When VPd3 (Pm-3m) (+1.5% uniaxial strain along [001]) is calculated with WC (remark: doubtful), the average electron speed at the Fermi level is 2.088 10⁵ m/s.
When HfPo (Fm-3m) is calculated with r²SCAN (remark: doubtful), the average electron speed at the Fermi level is 5.385 10⁵ m/s.
When Ru2NbTi (Fm-3m) is calculated with optB88-vdW, the average electron speed at the Fermi level is 3.231 10⁵ m/s.
When AlGaNSb (P3m1) is calculated with GGA-PBEsol (remark: doubtful), the average electron speed at the Fermi level is 5.824 10⁵ m/s.
When CV2 (P-3m1) (uniaxial strain ∥ [11-20]: -2.4%) is calculated with rVV10 (remark: doubtful), the average electron speed at the Fermi level is 2.104 10⁵ m/s.
We ran HSE06 on Sn2AuAg (P4/mmm) (in the unit cell of AgInSn2) (remark: doubtful) and found that its average electron speed at the Fermi level is 8.978 10⁵ m/s.
When PtIr (P4/mmm) is calculated with optB86b-vdW (remark: doubtful), the average electron speed at the Fermi level is 4.110 10⁵ m/s.
When silver indium telluride (AgInTe2) (R-3m) (in the unit cell of AgBiTe2) is calculated with GGA-PBEsol, the average electron speed at the Fermi level is 6.127 10⁵ m/s.
We ran WC on In3Sn (Pm-3m) and found that its average electron speed at the Fermi level is 9.847 10⁵ m/s.
We ran SG4 on AuMgCa2 (P4/mmm) and found that its average electron speed at the Fermi level is 4.849 10⁵ m/s.
We ran LDA on NiAs-type scandium monotelluride (uniaxial strain ∥ [11-20]: +3%) (remark: doubtful) and found that its average electron speed at the Fermi level is 3.021 10⁵ m/s.